compound & symmetry & case & method & remark & result \\
\hline
Ca₅Sn₃H & I4/mcm & - & DFT-r2SCAN & metallic, and in good metals electrons carry most of the heat & B/G 1.54; vl 4.46 km s⁻¹; transverse speed of sound 2.63 km s⁻¹; Debye-averaged speed of sound 2.92 km s⁻¹; Debye temperature (ΘD) 287 K; κph,min 0.59 W/mK \\
WCrCoIr & Pmmm & - & DFT-r2SCAN & - & asymptotic Curie temperature 434 K \\
(VO)₂(SeO₃)₂·5H₂O & C2/c & - & r2SCAN+U+rVV10 & - & formation energy relative to the convex hull 0.0 meV atom⁻¹; volumetric mass density 2.95 g/cm³ \\
Rb₂GdYSe₄ & P3̄m1 & - & DFT-HSE06 & - & calculated band gap Eg 2.8 eV \\
LaAuIn & P6̄2m & - & DFT-r2SCAN & - & average on-site IFC (La) 83 N/m; average on-site IFC (Au) 69 N/m; average on-site IFC (In) 78 N/m \\
BaMn₂SbAs & I4mm & - & DFT (LDA) & not the ground state & total magnetic moment per atom 0.8 μB per atom \\
Sr₂AuP & Fm3̄m & - & r2SCAN+D3(BJ) & - & calculated direct band gap 1.273 eV \\
MgSnZn₂O₄ (010) & Cm & 6.7 Å film & DFT-r2SCAN & - & mean distance to the closest neighbouring atom 1.937 Å; film thickness measured between the outermost atomic centers 5.789 Å; shortest interatomic contact 1.874 Å \\
Pt₅Pd₃ & R3̄m & - & DFT-r2SCAN & - & unit cell dimension a 5.539 Å; lattice parameter c 13.64 Å \\
Er₂Mo₂C₃ & C2/m & - & DFT-r2SCAN & - & maximum ρλ over the transport axes 44.9 ×10⁻¹⁶ Ω m² \\
Ca₂Pt₃Al₅ & Cmc2₁ & - & DFT-r2SCAN & - & cell volume per atom 18 A^3/atom \\
gamma′-TaCo₃ & - & Bi incorporated on the Ta sublattice, 1 in 8 & HSEsol & - & density of states N(E) averaged over approximately EF ± 0.4 eV 0.339 states/eV per atom \\
Rb₂CuAuBr₆ & I4/mmm & - & r2SCAN+rVV10 shifted to the HSE06 gap & - & static index of refraction (electronic only) 3.48; clamped-ion dielectric permittivity ε(∞) 12.1; zero-frequency electronic birefringence Δn(0) 1.873; birefringence at 589 nm 1.565; direct absorption onset at α = 1 μm⁻¹ 0.77 eV \\
MgHgTe2 & P-4m2 & -0.5% biaxial strain in the (001) plane & DFT-r2SCAN & without LO-TO splitting & top zone-centre optical mode 252 cm-1 \\
Ca₂FeAl₂Si₄BO₁₆ & P1̄ & - & r2SCAN+U & - & bulk modulus K 127 GPa \\
Y₆FeTe₂ & P6̄2m & - & r2SCAN+rVV10 & - & total magnetic moment per atom 0.2 μB per atom \\
InGaSSe & P3m1 & -1.5% biaxial strain in the (0001) plane & PBEsol+D3(BJ) & - & calculated band gap Eg 0.8 eV \\
NaPd₃Hg₅ & Aem2 & - & DFT-r2SCAN & - & formation energy from the elements -0.2 eV/atom \\
Ta₄CuB & P4/mcc & - & DFT-r2SCAN & - & G 119 GPa; Young's modulus (Y) 304 GPa; Poisson's ratio ν 0.28; volumetric mass density 15 g/cm³; modulus of hydrostatic compression 228 GPa; Ranganathan–Ostoja-Starzewski anisotropy index 0.14 \\
PbTe₂ (110) & Pa3̄ & PbTe₂ (out of Pb₂Te₂) termination above Te, from the bulk band edges & DFT-HSE06 & - & surface ionization potential 4.4 eV \\
LiPtGa & P6₃/mmc & - & DFT-r2SCAN & - & lowest zone-centre optic mode frequency (negative when imaginary) -61.29 cm-1 \\
Zr₈Cu₃Ag & P4/mmm & - & DFT-r2SCAN & - & optical dielectric constant (real part, 633 nm) -0.47; imaginary permittivity ε″ at 633 nm 22 \\
orthorhombic zirconium phosphate tungstate & - & O monovacancy, site 8d at 0.03 0.17 0.42, in the growth that favours it most & r2SCAN with HSE06 band edges & further charges may be stable & formation energy ΔEf with the Fermi level at the center of the bandgap 1.65 eV \\
HfPd₂In & P4/mmm & +0.75% uniaxial strain along [100] & HSEsol & - & density of states N(E) averaged over approximately EF ± 0.2 eV 0.342 states/eV per atom; mean magnitude of the group velocity on the Fermi surface 5.424 10⁵ m/s; strain energy 0.171 meV atom⁻¹; applied uniaxial stress (σ > 0 for tension) 0.506 GPa \\